First-principles data

compound, space group, theory, result
K₂BaThO₄, P2/m, r2SCAN + SOC, valence spin splitting 0.00 meV; valence spin splitting coefficient α 0.00 eV Å; conduction spin splitting 0.00 meV; conduction spin splitting coefficient α 0.00 eV Å
Mg2AgAlS4, I-42m, GGA-PBEsol, volume 21.6 Å³/atom